DFT results

When Y2RhAgC (space group P4/mmm) is calculated with r2SCAN, the reflectance (450 nm) is 51 %, the reflectance (550 nm) is 44 %, the reflectance (633 nm) is 43 % and the reflectance (650 nm) is 44 %.
We ran r2SCAN on Ge2Mn6ScSn4 (space group P6/mmm, #191) and found that its net moment is 0.00 μB per atom.